Crystal & Symmetry & Functional & Result \\
\hline
In$_{2}$WO$_{5}$(O$_{2}$) & Pna2$_{1}$, No. 33 & r2SCAN+rVV10 & density 7.39 g/cm³; energy above competing phases 160 meV/atom; cohesive energy 5.11 eV/atom \\
NiCr$_{3}$P$_{6}$Te$_{2}$O$_{24}$ & P1, No. 1 & r2SCAN+U & energy above hull 92 meV/atom; density 3.84 g/cm³; formation energy with spin-orbit coupling -2.107 eV/atom \\
Ca$_{2}$Cu$_{7}$Al$_{3}$ & P2/m, No. 10 & r2SCAN & elastic constant (C46) 0.4 GPa \\
Zr$_{3}$NiRh$_{2}$Ga$_{3}$ & P-62m, No. 189 & r2SCAN & field gradient Vzz (Zr) 4.51 ×10²¹ V/m²; field gradient's asymmetry (Zr) 0.22; quadrupole coupling size (Zr) 19.2 MHz; highest NQR line (Zr) 5.70 MHz; field gradient Vzz (Ni) 3.22 ×10²¹ V/m²; field gradient's asymmetry (Ni) 0.00 \\
C$_{25}$H$_{31}$O$_{2}$Rh & P1, No. 1 & r2SCAN+rVV10 & elastic constant (C24) 0.3 GPa; elastic constant (C25) 1.5 GPa; elastic constant (C26) -3.0 GPa; elastic constant (C34) -4.6 GPa; elastic constant (C35) -0.2 GPa; elastic constant (C36) 0.7 GPa \\
Cu$_{2}$AlGaS$_{4}$ & I-4, No. 82 & HSE06 & volume 18.8 Å³/atom \\
As$_4$Ba$_2$NdPa & P2/m & r2SCAN+rVV10 shifted to the HSE06 gap & refractive index at 589 nm (at 25° from a) 3.36; refractive index at 589 nm (at 44° from c) 3.21; refractive index at 589 nm (along b) 3.51 \\
SrIr$_{3}$Si$_{2}$ & P6/mmm, No. 191 & r2SCAN & theoretical band gap with spin-orbit coupling 0.00 eV \\